Simulation summary

At the PET-MAD-S 1.6 (machine-learned potential) level, TiWAl (space group No. 194) shows a softest optical mode frequency at q = 0 (negative if unstable) of 121.2 cm⁻¹.
At the PBEsol level, CsAg2RhF6 (space group No. 148) shows a softest optical mode frequency at q = 0 (negative if unstable) of 41.16 cm⁻¹, an average high-frequency dielectric constant of 3.299, a n∞ (orientational average) of 1.816 and an optical anisotropy Δn (ne − no) of -0.023.
At the PET-OMat-S (machine-learned potential) level, TiPdTe4 (space group P-3m1) shows a softest optical mode frequency at q = 0 (negative if unstable) of 20.82 cm⁻¹.
According to PBEsol, KMgN3O6 (space group No. 146) has a softest optical mode frequency at q = 0 (negative if unstable) of 78.45 cm⁻¹, an average high-frequency dielectric constant of 2.802, a n∞ (orientational average) of 1.674 and an optical anisotropy Δn (ne − no) of -0.002.
At the vdW-DF3-opt2 level, Rb2CdF2Cl2 (space group No. 139) (at a pressure of 3 GPa) shows a softest optical mode frequency at q = 0 (negative if unstable) of 58.24 cm⁻¹.
According to r2SCAN, ZrCo2Zn (space group I4/mmm) (on the lattice of VCo2Zn) has a softest optical mode frequency at q = 0 (negative if unstable) of 266.2 cm⁻¹.
At the MACE-MPA-0 (machine-learned potential) level, AgSeO3 (space group No. 11) ((001) biaxial strain, ε = +1.5%) shows a softest optical mode frequency at q = 0 (negative if unstable) of -235.2 cm⁻¹.
At the rSCAN level, cubic LiZnSb shows a softest optical mode frequency at q = 0 (negative if unstable) of 149.3 cm⁻¹.
At the r2SCAN level, CaYIrRh3 (space group R3m) (+2.4% shear strain between [0001] and [1-100]) shows a softest optical mode frequency at q = 0 (negative if unstable) of 84.79 cm⁻¹.
According to PBEsol+D4, KIBr2 (space group No. 166) has a softest optical mode frequency at q = 0 (negative if unstable) of 30.44 cm⁻¹, an average high-frequency dielectric constant of 4.222, a n∞ (orientational average) of 2.055 and an optical anisotropy Δn (ne − no) of 0.696.
According to PBEsol, ordered Na0.8K0.2I (space group No. 71) has a softest optical mode frequency at q = 0 (negative if unstable) of 31.37 cm⁻¹, an average high-frequency dielectric constant of 3.358 and a n∞ (orientational average) of 1.833.
According to PBEsol, GaAlN2 (space group R-3m) (at 3 GPa) has a softest optical mode frequency at q = 0 (negative if unstable) of 202.0 cm⁻¹.
According to PBE0, MgCdGe2As4 (space group No. 82) (under uniaxial strain of +2% in the [100] direction, other dimensions fixed) has a softest optical mode frequency at q = 0 (negative if unstable) of 62.20 cm⁻¹.
According to PBEsol, Li4HfS4 (space group No. 121) has a softest optical mode frequency at q = 0 (negative if unstable) of 112.5 cm⁻¹, an average high-frequency dielectric constant of 3.976, a n∞ (orientational average) of 1.994 and an optical anisotropy Δn (ne − no) of -0.005.
According to HISS, fluorite-type NiSi2 (applied [110]–[001] shear of +2.25%) has a softest optical mode frequency at q = 0 (negative if unstable) of 317.3 cm⁻¹.
At the MACE-MPA-0 (machine-learned potential) level, Hf2V3Cu (space group No. 166) shows a softest optical mode frequency at q = 0 (negative if unstable) of 65.67 cm⁻¹.
According to r2SCAN, Y2ScRh3Ni3In3 (space group No. 44) ((010) biaxial strain, ε = +1%) has a softest optical mode frequency at q = 0 (negative if unstable) of 53.36 cm⁻¹.
According to r2SCAN, 4H-ZnS has a softest optical mode frequency at q = 0 (negative if unstable) of 57.01 cm⁻¹, an isotropic average of the lattice thermal conductivity tensor at 300 K of 30.66 W/mK, a κL perpendicular to c at 300 K of 31.35 W/mK, a lattice thermal conductivity parallel to c (300 K) of 29.29 W/mK and a Tr(κL)/3 at 300 K with zero isotopic mass variance of 33.53 W/mK. As measured, ZnS (cubic, F-43m) has a thermal conductivity of 27 W/(m K) (single crystal, undoped) and a thermal conductivity of 26.6 W/(m K) (single crystal, 298 K). As measured, ZnS (wurtzite, P63mc) has a thermal conductivity of 27 W/(m K) (in the basal plane).
According to SevenNet-0 (machine-learned potential), NaSc2BiO6 (space group No. 146) has a softest optical mode frequency at q = 0 (negative if unstable) of 129.3 cm⁻¹.
At the HSE06 level, Zn2GeTe4 (space group I-42m) shows a softest optical mode frequency at q = 0 (negative if unstable) of 56.11 cm⁻¹.
According to PBEsol, CoPt2Ni2 (space group No. 107) has a softest optical mode frequency at q = 0 (negative if unstable) of 79.70 cm⁻¹.
According to Stillinger-Weber (force field), ordered Zn0.625Hg0.375S (space group No. 156) has a softest optical mode frequency at q = 0 (negative if unstable) of 22.63 cm⁻¹.
At the SevenNet-0 (machine-learned potential) level, ordered Sr0.25Ca0.75S (space group No. 166) shows a softest optical mode frequency at q = 0 (negative if unstable) of 74.23 cm⁻¹.
According to r2SCAN, Mg2SiS4 (space group No. 121) has a softest optical mode frequency at q = 0 (negative if unstable) of 102.1 cm⁻¹, an average high-frequency dielectric constant of 3.902, a n∞ (orientational average) of 1.976 and an optical anisotropy Δn (ne − no) of 0.011.
At the PBEsol level, YMoSn (space group No. 129) shows a softest optical mode frequency at q = 0 (negative if unstable) of 25.29 cm⁻¹.
At the r2SCAN level, Sc6Al2O (space group No. 225) shows a softest optical mode frequency at q = 0 (negative if unstable) of 103.3 cm⁻¹.
At the WC level, Sr2AuAs (space group No. 225) (constrained to the Ba2AuAs lattice) shows a softest optical mode frequency at q = 0 (negative if unstable) of 50.67 cm⁻¹.
According to r2SCAN+D3(BJ)-ATM, Ba3SrTa2S9 (space group No. 164) has a softest optical mode frequency at q = 0 (negative if unstable) of -83.41 cm⁻¹.
According to PET-MAD-S 1.6 (machine-learned potential), BaSrAgGe (space group No. 160) has a softest optical mode frequency at q = 0 (negative if unstable) of 67.38 cm⁻¹.
At the PET-OMat-S (machine-learned potential) level, GaIn2BP4 (space group No. 6) shows a softest optical mode frequency at q = 0 (negative if unstable) of 58.84 cm⁻¹.
According to PBEsol, Cd4Zn3S6Se (space group No. 160) (at a pressure of 3 GPa) has a softest optical mode frequency at q = 0 (negative if unstable) of 22.19 cm⁻¹.
According to r2SCAN, LaAlSeS (space group No. 6) (+1.6% (001) biaxial strain, out-of-plane dimension fixed) has a softest optical mode frequency at q = 0 (negative if unstable) of 117.7 cm⁻¹.